Computed values

Crystal, Space group, Functional, Result
Ga2Ag2TeSe3, C2, r2SCAN+rVV10, conventional cell volume 412.8 Å³; number of atoms in the cell 16; volume per atom 25.80 Å³
NaSrN, I4mm, WC, unit cell volume (6 atoms) 104.0 Å³
HfSTe, P3m1, LDA, unit cell volume (Z = 2) 147.5 Å³; volume per atom 24.59 Å³
V2CrNaO6, Cmm2, PBE+U, volume of the conventional unit cell (Z = 2) 271.6 Å³
IrPtP, F-43m, r2SCAN+rVV10, unit-cell volume 175.7 Å³; number of formula units Z 4
mercurous iodide (HgI), I4/mmm, r2SCAN+D3(BJ), volume of the conventional unit cell (8 atoms) 287.1 Å³; volume per atom 35.89 Å³
LuNaCs2At6, Fm-3m, r2SCAN+rVV10, volume of the conventional unit cell (40 atoms) 1883 Å³
rocksalt dysprosium arsenide, -, GGA-PBE, unit-cell volume 196.8 Å³; number of atoms in the cell 8
Nb2TaC3, Immm, PET-MAD-S 1.6 (machine-learned potential), conventional cell volume 135.3 Å³; number of atoms in the cell 12
T-yttrium niobate, -, SevenNet-l3i5 (machine-learned potential), cell volume (24 atoms) 308.6 Å³
lanthanum nitride (LaN), P6_3/mmc, AM05, cell volume 84.28 Å³; number of formula units Z 2
Hf2GdLaO7, Imma, r²SCAN, volume of the conventional unit cell (Z = 4) 605.0 Å³
Cd2AlBiO6, R3, r²SCAN, "cell volume (hexagonal axes, Z = 3) 351.5 Å³; volume per atom 11.72 Å³"
Au3Ag3Sb2S6, P1, r2SCAN+rVV10, volume of the conventional unit cell 310.7 Å³; number of atoms in the cell 14
Sr5Hg4Al, P4/mmm, PBE+rVV10L, volume of the unit cell 312.2 Å³; number of atoms in the cell 10
Ag2HgGeSOTe2, P1, optPBE-vdW, unit cell volume 200.9 Å³; number of formula units Z 1; volume per atom 25.11 Å³
Au2Rb2I5Cl, Cm, r²SCAN, cell volume (20 atoms) 796.8 Å³; volume per atom 39.84 Å³
Nd2CuGe3, Fmmm, r²SCAN, cell volume 1024 Å³; number of atoms in the cell 48
ZrHf2SiS8, P-42m, GGA-PBEsol, unit cell volume (12 atoms) 226.4 Å³; volume per atom 18.87 Å³
LiCo6P4, P-6m2, PET-OMat-S (machine-learned potential), conventional cell volume 123.1 Å³; number of atoms in the cell 11
Ga2Ti2Mg, P4/mbm, GGA-PBEsol, volume of the unit cell 165.4 Å³; number of atoms in the cell 10
La6Ge2I3Br4, C2/m, r2SCAN+rVV10, volume of the conventional unit cell 1072 Å³; number of formula units Z 2; volume per atom 35.74 Å³
InCs3Sb2, P-1, r2SCAN+rVV10, unit cell volume (Z = 4) 1051 Å³
lonsdaleite germanium, -, AM05, unit cell volume 92.83 Å³; number of atoms in the cell 4; volume per atom 23.21 Å³
Ti2Fe3Si, P-3m1, PET-OMAD-S (machine-learned potential), cell volume (Z = 1) 69.42 Å³
VCuRb2S4, Fddd, r2SCAN+D4, volume of the unit cell 1683 Å³; number of formula units Z 8
In4ZnP4S, R3m, rev-vdW-DF2, unit cell volume (hexagonal axes) 760.3 Å³; number of atoms in the cell 30
Cd2ZnNb, P4/mmm, PET-OMat-S (machine-learned potential), unit cell volume (Z = 1) 74.50 Å³; volume per atom 18.63 Å³
AgMo, Pmma, MACE-MPA-0 (machine-learned potential), unit cell volume 66.45 Å³; number of atoms in the cell 4
TlSbO3, Fd-3m, r2SCAN+rVV10, conventional cell volume (Z = 16) 1182 Å³
SnGaCu, F-43m, r²SCAN, cell volume V (Z = 4) 226.9 Å³
Ga3Co4V, I4/mmm, r²SCAN, conventional cell volume (16 atoms) 186.5 Å³